DFT results

Crystal & Space group & Case & Method & Remark & Result \\
\hline
BaAg2Ge2 (100) & I4/mmm, no. 139 & slab thickness = 6.8 Å & PET-OMat-S (machine-learned potential) & - & surface energy 0.66 J/m² \\
Sc3Np(BO3)4 & C2, no. 5 & - & DFT (r2SCAN) & - & energy above hull 0.0 meV/atom; cohesive energy 7.00 eV/atom; density 4.57 g/cm³; formation energy with spin-orbit coupling -3.217 eV/atom \\
Sr2Ni2AsP & P-6m2, no. 187 & - & DFT (r2SCAN) & - & interband ε2 (0.5 eV) 1.8; interband ε2 (0.75 eV) 30; interband ε2 (1 eV) 15; interband ε2 (1.25 eV) 11; interband ε2 (1.5 eV) 8.5; interband ε2 (2 eV) 6.1 \\
Mn4Pt15Ga & P4/mmm, no. 123 & - & DFT (r2SCAN) & - & volume 14.9 Å³ per atom \\
Ni5ZnGa2 & Cmmm, no. 65 & - & DFT (r2SCAN) & - & elastic constant (C11) 243 GPa; elastic constant (C12) 159 GPa; elastic constant (C13) 162 GPa; elastic constant (C22) 271 GPa; elastic constant (C23) 131 GPa; elastic constant (C33) 277 GPa \\
Ba2GeTe2F2 & P-4m2, no. 115 & - & r2SCAN+rVV10 & without LO-TO splitting & highest zone-center phonon 253 cm⁻¹ \\
TiAl3-type TaPd3 & - & -1.5% (001) biaxial strain & hybrid DFT (HSE06) & - & lowest optical phonon at the zone centre (negative if imaginary) 120.2 cm⁻¹ \\
LiCr2PaO8 & I-4m2, no. 119 & - & DFT (r2SCAN) & - & Neel temperature 18 K; mean field temperature 23 K; Curie Weiss temperature -12 K; magnon bandwidth 7.6 meV; fastest magnon speed 3.1 km/s; slowest magnon speed 2.1 km/s \\
Ba4Sb2O & P21/m, no. 11 & - & r2SCAN+rVV10 & - & computed least direct gap 1.28 eV; computed band gap with spin-orbit coupling 1.04 eV \\
HfTi2AlN & P4/mmm, no. 123 & - & DFT (r2SCAN) & - & states at the Fermi level 0.53 per eV per atom \\
NiAs-type IrSn & - & - & DFT (PBEsol) & - & lowest optical phonon at the zone centre (negative if imaginary) 104.4 cm⁻¹ \\
HoIBr2 & C2/m, no. 12 & - & r2SCAN+rVV10 & - & electron mass within layers 0.80 m_e; electron density of states mass 0.91 m_e; effective density of conduction states at 300 K 2.2e+19 per cm³; distance to the next conduction band 0.37 eV; hole mass 1.3 m_e; hole mass within layers 1.7 m_e \\
Ba3Sn2Sb4 & C2/c, no. 15 & - & r2SCAN+rVV10 & - & electron mass (along b) 0.34 m_e; electron mass (at 14° from c) 0.44 m_e; electron mass (at 14° from the normal to the bc plane) 1.3 m_e \\
LiHI & C2/m, no. 12 & - & hybrid DFT (HSE06) & - & computed least direct gap 6.09 eV; computed band gap with spin-orbit coupling 5.44 eV; computed least direct gap with spin-orbit coupling 5.77 eV \\
ordered Mg0.5Zn0.5Ni2 & F-43m, no. 216 & Ga at the Zn position (Ga_{Zn}), substituted fraction x = 1/4 & optB86b-vdW & - & density of states within about 0.4 eV of the Fermi level 0.951 states/eV per atom \\
Zr2RuSi2 & C2/m, no. 12 & - & DFT (r2SCAN) & - & elastic constant (C46) -3.6 GPa \\
CuInZrSe3 & Cmcm, no. 63 & H in an interstitial position (H_{i}) & hybrid DFT (HSE06) & - & transition level above valence band (+1/-1) 0.35 eV; transition level below conduction band (+1/-1) 0.44 eV \\
Cu2Au & Pnma, no. 62 & - & DFT (r2SCAN) & - & colour CIELAB (L*) 84; colour CIELAB (a*) 0.00; colour CIELAB (b*) 11; colour CIELAB (C*) 11 \\
MoNO5 & C2/c & at 4 GPa & hybrid DFT (HSE06) & - & largest spin moment on one atom 0.850 μB \\
ZnNi2O4 & I41/amd, no. 141 & - & r2SCAN+U & - & Curie temperature 40 K; mean field temperature 49 K; Curie Weiss temperature 49 K; magnon bandwidth 43 meV; spin wave stiffness 69 meV Å²; exchange stiffness 0.80 pJ/m \\
Sr6In5Al & Cmmm, no. 65 & - & DFT (r2SCAN) & - & resistivity times mean free path along worst axis 17.8 ×10⁻¹⁶ Ω m² \\
RaPdF6 & R-3m & - & hybrid DFT (HSE06) & - & computed least direct gap 4.37 eV; computed band gap with spin-orbit coupling 4.34 eV; computed least direct gap with spin-orbit coupling 4.37 eV \\
AuSn5P4 & I4/mmm & - & DFT (r2SCAN) & - & band centre from the Fermi level (filled shells, P 3p) -3.44 eV \\
ordered Zr0.5Ti0.5Br3 & P-1, no. 2 & - & hybrid DFT (HSE06) & - & sizes of the largest moments within atomic spheres (Ti) 1.38 μB \\